Calculated properties

compound & space group & theory & inter-chain binding energy per unit length [meV/Å] & interchain E_b (no vdW correction) [meV/Å] \\
\hline
Hg2SO4 & P2/c & r2SCAN+D4 & 236 & 176 \\